ErBi2O4Cl (P4/mmm) was studied in r2SCAN meta-GGA (remark: 4f levels left out), where its energy above hull equals 0.0 meV/atom, its density equals 8.61 g/cm³ and its formation energy with spin-orbit coupling equals -2.170 eV/atom.
Within r2SCAN+rVV10, K2CdGeSe4 (I-4) is found to have an energy above hull of 42 meV/atom, a cohesive energy of 3.18 eV/atom and a density of 4.03 g/cm³.
V3O5F (P-1) was studied in r2SCAN+U, where its energy above hull equals 11 meV/atom and its density equals 4.53 g/cm³.
Within r2SCAN meta-GGA, Li3YS3 (R-3) is found to have an energy above hull of 20 meV/atom, a cohesive energy of 4.37 eV/atom and a density of 2.53 g/cm³.
Ba2ZnAs2 (Cmc21) was studied in r2SCAN+rVV10, where its energy above hull equals 38 meV/atom, its cohesive energy equals 3.59 eV/atom and its density equals 5.16 g/cm³.
Within r2SCAN+rVV10, vanadium(IV) selenide (Fmm2) is found to have an energy above hull of 10 meV/atom, a cohesive energy of 4.29 eV/atom and a density of 5.56 g/cm³.
Within r2SCAN+rVV10, FrPu2Cl7 (Cmmm) is found to have an energy above hull of 25 meV/atom, a density of 4.85 g/cm³ and a formation energy with spin-orbit coupling of -2.433 eV/atom.
Ba3SrMo4O16 (P1) was studied in r2SCAN meta-GGA, where its energy above hull equals 5 meV/atom, its cohesive energy equals 5.92 eV/atom and its density equals 4.86 g/cm³.
Within r2SCAN meta-GGA, CaZn(SO4)2 (C2/m) is found to have an energy above hull of 16 meV/atom, a cohesive energy of 4.65 eV/atom and a density of 3.34 g/cm³.
Within r2SCAN+rVV10, C19H13ClN2 (P-1) is found to have an energy above hull of 235 meV/atom, a cohesive energy of 5.35 eV/atom and a density of 1.47 g/cm³.
C2H10F10N2Np2 (C2/c) was studied in r2SCAN+rVV10, where its energy above hull equals 31 meV/atom, its cohesive energy equals 4.58 eV/atom, its density equals 5.00 g/cm³ and its formation energy with spin-orbit coupling equals -1.997 eV/atom.
Within r2SCAN meta-GGA, AgPd(BF4)F2 (P1) is found to have an energy above hull of 115 meV/atom, a cohesive energy of 4.08 eV/atom and a density of 4.50 g/cm³.
Dy3CuGeS7 (P63) was studied in r2SCAN meta-GGA (remark: 4f levels left out), where its energy above hull equals 0.0 meV/atom and its density equals 5.78 g/cm³. In experiments on it, the density is 5.839 g/cm³ (hexagonal, calculated from X-ray cell).
Within r2SCAN meta-GGA, yttrium zirconate (C2/m) is found to have an energy above hull of 127 meV/atom, a cohesive energy of 7.30 eV/atom and a density of 4.37 g/cm³.
AgAlP2S6 (Fdd2) was studied in r2SCAN meta-GGA, where its energy above hull equals 0.0 meV/atom, its cohesive energy equals 3.63 eV/atom and its density equals 2.89 g/cm³.
Within r2SCAN+U, Co2P3O10 (P21/m) is found to have an energy above hull of 27 meV/atom and a density of 3.59 g/cm³.